First-principles data

Calculations on cubic Cs2F6NaRh in Fm-3m, #225 with MS2 yield a unit-cell volume of 678.7 Å³, a number of atoms in the cell of 40 and a volume per atom of 16.97 Å³.
With DFT-r2SCAN, we obtain for orthorhombic Cd3HgSe4 in Amm2, #38 a unit-cell volume of 465.6 Å³ and a number of formula units Z of 2.
With DFT-r2SCAN, we obtain for AgZnIn4 in I422 a unit-cell volume (Z = 2) of 266.4 Å³ and a volume per atom of 22.20 Å³.
With DFT-HSE06, we obtain for tetragonal Mg3Se4Zn in I-42m, #121 a unit-cell volume of 409.0 Å³ and a number of formula units Z of 2.
Calculations on rhombohedral ordered Sr0.375Ca0.625 in R-3m, #166 with r2SCAN+SOC yield a unit-cell volume (hexagonal axes) of 1148 Å³ and a number of atoms in the cell of 24.
With r2SCAN+rVV10, we obtain for rhombohedral As6I2MgO18Sr3 in R3, #146 a unit-cell volume (hexagonal axes, 90 atoms) of 1345 Å³ and a volume per atom of 14.94 Å³.
Calculations on Ca3Al2Sn2SiO12 in I41/acd with DFT-HSE06 yield a unit-cell volume of 1893 Å³, a number of formula units Z of 8 and a volume per atom of 11.83 Å³.
With DFT-PBEsol, we obtain for rhombohedral Cu4W in R-3m, #166 a unit-cell volume (hexagonal axes, 15 atoms) of 188.2 Å³.
Calculations on orthorhombic Cu5LaP3 in Cmcm, #63 with DFT-r2SCAN yield a unit-cell volume (36 atoms) of 537.1 Å³.
Calculations on trigonal CoGeTi in P31m, #157 with PET-OMat-S (machine-learned potential) yield a unit-cell volume (Z = 3) of 123.9 Å³.
With DFT-PBE, we obtain for anti-Ruddlesden-Popper OP2Sr4 in I4/mmm, #139 a unit-cell volume of 373.1 Å³ and a number of formula units Z of 2.
Calculations on monoclinic GaInSb2 in Cm, #8 with DFT-PBEsol yield a unit-cell volume of 198.3 Å³ and a number of formula units Z of 2.
With DFT-r2SCAN, we obtain for rhombohedral Al3Pd3PtSi in R3, #146 a unit-cell volume (hexagonal axes, 24 atoms) of 342.2 Å³.
With r2SCAN+U, we obtain for AlCrO3 in R3c a unit-cell volume (hexagonal axes, 30 atoms) of 274.2 Å³ and a volume per atom of 9.140 Å³.
Calculations on Sc2Pd2In in Immm with DFT-r2SCAN yield a unit-cell volume of 193.1 Å³, a number of atoms in the cell of 10 and a volume per atom of 19.31 Å³.
With DFT-r2SCAN, we obtain for tetragonal CSi3 in P-4m2, #115 a unit-cell volume (4 atoms) of 58.80 Å³.
Calculations on monoclinic ordered Cd1.5Zn0.5MnO3 in Cm, #8 with DFT-PBE yield a unit-cell volume (24 atoms) of 359.0 Å³.
Calculations on triclinic Hf2SSe4SnTe in P1, #1 with r2SCAN+D3(BJ) (remark: doubtful: it relaxed to a cell whose proportions differ from the given one's by over 8%) yield a unit-cell volume (9 atoms) of 241.2 Å³.
Calculations on hexagonal Al2Au2Sn in P63/mmc, #194 with DFT-r2SCAN yield a unit-cell volume (Z = 2) of 199.0 Å³ and a volume per atom of 19.90 Å³.
Calculations on monoclinic ordered Mg0.5Zn0.5Se0.25Te0.75 in Pm, #6 with DFT-PBEsol yield a unit-cell volume (8 atoms) of 231.7 Å³.
With MACE-MPA-0 (machine-learned potential), we obtain for cubic Ba2CoO6Os in Fm-3m, #225 (remark: not the ground state) a unit-cell volume (40 atoms) of 554.4 Å³.
Calculations on hexagonal MnNi5 in P-62m, #189 with DFT-PBEsol yield a unit-cell volume of 63.91 Å³ and a number of atoms in the cell of 6.
Calculations on rhombohedral ordered Hg0.5Cd0.5Te in R3m, #160 with MACE-MPA-0 (machine-learned potential) yield a unit-cell volume (hexagonal axes, 12 atoms) of 442.8 Å³.
With DFT-PBE, we obtain for monoclinic ordered TlBiTe0.5Se1.5 in Cm, #8 a unit-cell volume of 512.6 Å³ and a number of atoms in the cell of 16.